Computed values

formula	symmetry	case	theory	remark	formation energy with Fermi level in mid gap [eV]
Cu2MgGeTe4	I-42m, no. 121	Mg(Ge), in the growth that favours it most	r2SCAN+rVV10 with HSE06 band edges	further charges may be stable	1.21
rhombohedral perovskite BiAlO3	-	Vac(O), in the growth that favours it most	r2SCAN with HSE06 band edges	-	1.30
ordered In0.25Ga1.75O3	P-1, no. 2	Si(Ga), site 2i at 0.42 0.41 0.79, in the growth that favours it most	r2SCAN with HSE06 band edges	-	-1.00
Hf2ON2	I4/mmm, no. 139	Sm(Hf), in the growth that favours it most	r2SCAN with HSE06 band edges	further charges may be stable	2.28
Mg3WN4	Pmn21	Pr on Mg's site, site 2a at 0 0.16 0, in the growth that favours it most	r2SCAN with HSE06 band edges	-	0.75
rubidium sodium zinc phosphide (RbNaZn2P2)	P-3m1, no. 164	C(P), in the growth that favours it most	r2SCAN with HSE06 band edges	-	2.66
InS	Pnnm	interstitial H, in the growth that favours it most	r2SCAN with HSE06 band edges	-	1.21
sodium neodymium scandium telluride (Na3NdSc2Te6)	C2/m, no. 12	Nd(Sc), in the growth that favours it most	r2SCAN+rVV10 with HSE06 band edges	-	0.15
Ba3P2Se8	P21/c, no. 14	Br(Se), site 4e at 0.12 0.55 0.15, in the growth that favours it most	r2SCAN+rVV10 with HSE06 band edges	-	1.47
Ag2SnTe2S	Cmc21, no. 36	Ag(Sn), in the growth that favours it most	r2SCAN+rVV10 with HSE06 band edges	further charges may be stable	1.28
gamma-GaSe	R3m	P on Se's site, site 3a at 0 0 0.48, in the growth that favours it most	r2SCAN+rVV10 with HSE06 band edges	-	0.60
ICl3	P21/c	Cl vacancy, site 4e at 0.29 0.08 0.32, in equilibrium with the phases into which the crystal would decompose	r2SCAN+rVV10 with HSE06 band edges	-	1.06
stannite-type Cu2CdSiTe4	-	Cd(Cu), in the growth that favours it most	r2SCAN+rVV10 with HSE06 band edges	-	0.73
La2SnS5	Pbam	F on S's site, site 2d at 0 0.5 0.5, in the growth that favours it most	r2SCAN with HSE06 band edges	-	0.17
AgCuCdSiS4	I-4, no. 82	Al(Si), in the growth that favours it most	r2SCAN with HSE06 band edges	-	0.29
ordered Ga0.75Al0.25N	P-43m, no. 215	Si(Al), in the growth that favours it most	r2SCAN with HSE06 band edges	-	-0.58
PbTeO3	P41	N on O's site, site 4a at 0.06 0.88 0.95, in the growth that favours it most	r2SCAN with HSE06 band edges	-	3.21
MgCdSi2P4	I-4	Al on Si's site, site 2d at 0 0.5 0.75, in the growth that favours it most	r2SCAN with HSE06 band edges	further charges may be stable	0.57
palmierite-type Sr3(PO4)2	-	Vac(Sr), site 6c at 0 0 0.21, in the growth that favours it most	r2SCAN with HSE06 band edges	further charges may be stable	-2.09
potassium tantalum sulfide (KTaS5)	P21/c, no. 14	H(i), in the growth that favours it most	r2SCAN with HSE06 band edges	-	1.16
BiBO3	P21/c, no. 14	F(O), site 4e at 0.17 0.62 0.47, in the growth that favours it most	r2SCAN with HSE06 band edges	further charges may be stable	1.21
Sr2GeO4	Pna21	Cl on O's site, site 4a at 0.14 0.33 0.61, in the growth that favours it most	r2SCAN with HSE06 band edges	-	1.89
strontium magnesium bismuth antimonide (Sr2MgBiSb)	Cmc21, no. 36	Li(Mg), in the growth that favours it most	r2SCAN+rVV10 with HSE06 band edges	-	0.20
TeO2	C2/c, no. 15	Al(Te), in the growth that favours it most	r2SCAN+rVV10 with HSE06 band edges	further charges may be stable	2.44